Calculations on Ba<sub>2</sub>InO<sub>3</sub>Cl (P4/nmm) with r2SCAN meta-GGA yield a highest phonon frequency of 629 cm-1, a highest longitudinal phonon frequency at gamma of 615 cm-1, a mean phonon frequency of 215 cm-1, a Debye temperature of the mean phonon frequency of 412 K, a widest phonon gap of 0 cm-1 and a zero point energy of 39.9 meV/atom.
Calculations on Hf<sub>4</sub>N (Pm-3m) with r2SCAN meta-GGA yield a shear modulus of 86 GPa and a Young's modulus of 218 GPa.
With r2SCAN meta-GGA, we obtain for ZnAl<sub>2</sub>B<sub>28</sub> (P1) an electron mass (at 25° from [1−10]) of 0.72 m_e, an electron mass (at 17° from c) of 0.82 m_e and an electron mass (at 14° from the normal to the ac plane) of 2.2 m_e.
Calculations on Sb<sub>4</sub>Te<sub>3</sub> (R-3m) with r2SCAN+rVV10 yield a bulk modulus of 34 GPa.